Simulation summary

| Formula | Symmetry | System | Functional | Remark | Result |
|---|---|---|---|---|---|
| Mg1 O10 P2 Sb2 | P1 | substitutional carbon on the phosphorus site (C_P) (site 1 of 2), on 1 of 6 sublattice sites | HLE17 | - | M_tot per cell 1.014 μB; largest atomic spin magnetic moment 0.264 μB |
| Al4 Mg1 O8 Zn1 | R3m | substitutional nitrogen on the oxygen site (N_O) (next to 2 Al, 1 Mg and 1 Zn), on 1 of 16 sublattice sites | r2SCAN | - | M_tot per cell 0.999 μB; largest atomic spin magnetic moment 0.469 μB |
| MnC6N6H8O2 | C2/m | neutral hydrogen vacancy (V_H) (site 3 of 3), 46 atoms/cell | r2SCAN+rVV10 | - | M_tot per cell 11 μB; largest atomic spin magnetic moment 4.383 μB |
| LiNO3 | C2/c | Cl substituting for O, 1 in 18 | PBEsol | doubtful: it relaxed to a cell whose proportions differ from the given one's by over 8% | M_tot per cell 1 μB; largest atomic spin magnetic moment 0.288 μB |
| Cu1 Na5 O2 S1 | P4/mmm | substitutional cobalt on the copper site (Co_Cu), on 1 of 4 sublattice sites | r2SCAN | - | M_tot per cell 2 μB; largest atomic spin magnetic moment 1.876 μB |
| Bi4 O11 V2 | P-1 | substitutional tungsten on the vanadium site (W_V), on 1 of 4 sublattice sites | r2SCAN | - | M_tot per cell 1 μB |
| O3 Os1 Tl1 | R-3 | neutral thallium on the osmium site (Tl_Os), 40 atoms/cell | BLYP | doubtful | M_tot per cell 0.010 μB; largest atomic spin magnetic moment 0.002 μB |
| Cd6 S1 Se2 Te3 | P-4m2 | neutral cadmium on the tellurium site (Cd_Te) (site 1 of 2), 24 atoms/cell | PBEsol | doubtful: the moment doesn't fit the electron count, so bands are partly filled on this k-mesh | M_tot per cell 0.950 μB; largest atomic spin magnetic moment 0.100 μB |